Crystal	Space group	Method	Result
trigonal CdZnSSe	P3m1	DFT-PBEsol	cell volume V 94.32 Å³; number of formula units Z 1
orthorhombic intermetallic CaIn7Sn	Fmm2	DFT-PBEsol	cell volume V (36 atoms) 924.5 Å³; volume per atom 25.68 Å³
orthorhombic SrCaMgP2 (strontium calcium magnesium phosphide)	Cmc2_1	DFT-PBEsol	cell volume V 483.7 Å³; number of formula units Z 4; volume per atom 24.18 Å³
Rb2PtS2	Immm	PET-OMAD-S (machine-learned potential)	cell volume V 256.3 Å³; number of formula units Z 2